Computed values

compound, symmetry, case, theory, result
Au4Al, P213, "(100) surface, ending in Au over Au, Au and Al", r2SCAN meta-GGA, "Au surface-atom displacement along the outward normal, referenced to the slab center -1.11 Å"
(010)-oriented CoK2Cl4 surface, #14, "top layer Cl, then KCl", r2SCAN+U+rVV10, "Cl surface-atom displacement along the outward normal, referenced to the slab center -0.02 Å"